Computed values

| Crystal | Space group | Functional | Result |
|---|---|---|---|
| Ta12La2O33 | Cmmm | r²SCAN | volume of the conventional unit cell (94 atoms) 1310 Å³ |
| ordered ZnCl1.5Br0.5 | P3m1 | PET-OMat-S+D3(BJ) (machine-learned potential) | unit cell volume (6 atoms) 133.5 Å³ |